Computed values

compound & space group & case & functional & result \\
\hline
trigonal Br2 V1 & #164 & at 600 K & r2SCAN+U+rVV10 & median v$_{g}$ of heat-carrying phonons along the κ$_{max}$ direction 1.7 km s⁻¹; median lifetime of phonons carrying heat along the best-conducting direction 6.6 ps \\
monoclinic Bi1 O6 Sb1 Sr2 & #14 & - & r2SCAN meta-GGA & band gap pressure coefficient 18.0 meV/GPa; computed band-gap deformation potential dE_g/d ln V -2.44 eV; computed direct band gap deformation potential ∂E$_{g}$,dir/∂ln V -3.46 eV; bulk modulus −V(∂P/∂V) 135 GPa \\